formula	method	result
Pt-terminated Pt/Re bilayer supported on Ru(0001) at T = 200 °C	VASP (RPBE)	d-band center relative to the Fermi level -2.75 eV; E$_{exch}$ with layer 2 (minimum) 1.10 eV; C-O bond stretching frequency of CO in the on-top position 2069 cm-1; T$_{desorption}$ 253 K
Ag3Pd/Ag(111), 25 °C	RPBE	d-band center relative to the Fermi level -3.73 eV; E$_{exch}$ with layer 2 (minimum) -0.19 eV; ΔE$_{ads}$(CO) -0.948 eV
Rh3Au/Pd(111) at −1% strain, 200 °C	our DFT code (PBE)	d-band center relative to the Fermi level -1.64 eV; E$_{exch}$ with layer 2 (minimum) -0.36 eV; C-O bond stretching frequency of CO in the on-top position 2037 cm-1; T$_{desorption}$ 635 K; surface coverage of adsorbed CO 0.55 ML